Formula	Symmetry	Functional	Remark	Result
GaRu2Cr	Fm-3m	GGA-PBEsol	-	cell volume V 207.4 Å³; number of atoms in the cell 16
Sc4Sb3Se	Cmmm	PET-OMAD-S (machine-learned potential)	-	cell volume V (16 atoms) 372.1 Å³
CsRbTl2Te2	P-3m1	r2SCAN+rVV10	-	cell volume V 233.0 Å³; number of atoms in the cell 6
Au12In3Sb	Fmm2	r²SCAN	-	cell volume V 1197 Å³; number of atoms in the cell 64
Mo3CoSb4O4F36	P1	r2SCAN+U+rVV10	-	cell volume V (Z = 1) 669.1 Å³
Nb6AlGa	Pm-3	HSE	-	cell volume V (8 atoms) 136.9 Å³
ZrSc2Rb2S6	C2/m	r2SCAN+rVV10	-	cell volume V 565.2 Å³; number of formula units Z 2
Co7Zr4Ge6	Im-3m	SevenNet-0 (machine-learned potential)	-	cell volume V (34 atoms) 492.6 Å³; volume per atom 14.49 Å³
Pb2Hg3S4Se	Imm2	GGA-PBEsol	-	cell volume V 590.7 Å³; number of atoms in the cell 20
coesite (silicon dioxide)	-	r²SCAN	-	cell volume V 549.9 Å³; number of atoms in the cell 48
Fe2YSi2	I4/mmm	GGA-PBEsol	-	cell volume V (10 atoms) 145.7 Å³
tantalum(V) oxide	Pmm2	r²SCAN	-	cell volume V (14 atoms) 174.5 Å³; volume per atom 12.47 Å³
Cd4SeTe3	P3m1	GGA-PBEsol	-	cell volume V 262.1 Å³; number of formula units Z 1; volume per atom 32.76 Å³
Sr3Pt2Au2Ge4	Immm	r²SCAN	-	cell volume V (22 atoms) 500.7 Å³; volume per atom 22.76 Å³
Ga2RhNiPa	P4/nmm	r²SCAN	-	cell volume V (10 atoms) 165.8 Å³
InScTe2	C2/m	GGA-PBEsol	-	cell volume V (8 atoms) 232.0 Å³
CsTa3O12Se2	P-3m1	r²SCAN	-	cell volume V 284.4 Å³; number of atoms in the cell 18
OsMgBa2O6	Fm-3m	r²SCAN	-	cell volume V (40 atoms) 526.8 Å³; volume per atom 13.17 Å³
PdCoTiZr	P4mm	GGA-PBEsol	-	cell volume V 60.67 Å³; number of atoms in the cell 4
CuSn3O4	P4mm	DFT-LDA	doubtful	cell volume V (Z = 1) 129.5 Å³
AgLiCsF6	P-31c	GGA-PBEsol	-	cell volume V 317.1 Å³; number of formula units Z 2
Ti3ZrO8	Cmmm	PBE+U	-	cell volume V 275.1 Å³; number of formula units Z 2; volume per atom 11.46 Å³
MnCaNa3O5	P1	r²SCAN	-	cell volume V (Z = 1) 120.4 Å³
PtNi	C2/m	SevenNet-l3i5 (machine-learned potential)	-	cell volume V 107.3 Å³; number of atoms in the cell 8; volume per atom 13.42 Å³
SnIrBaO6	P312	r²SCAN	not the ground state	cell volume V 142.2 Å³; number of atoms in the cell 9; volume per atom 15.80 Å³
NbAs	I41md	SevenNet-l3i5 (machine-learned potential)	-	cell volume V (Z = 4) 142.8 Å³
Cd5ZnS3Te3	Cm	GGA-PBEsol	-	cell volume V (24 atoms) 667.9 Å³; volume per atom 27.83 Å³
nickel monogermanide	P4/nmm	HISS	-	cell volume V (4 atoms) 50.37 Å³
Co2RhSc3Ge3	Amm2	r²SCAN	-	cell volume V 279.7 Å³; number of formula units Z 2; volume per atom 15.54 Å³
PbZn3SeSTe2	Cm	DFT-LDA	-	cell volume V (16 atoms) 417.9 Å³
PbSb2O6-type calcium metaantimonate	-	PET-OMat-S (machine-learned potential)	-	cell volume V (9 atoms) 125.0 Å³
RhMoTi2	P4/mmm	r²SCAN	-	cell volume V (4 atoms) 60.16 Å³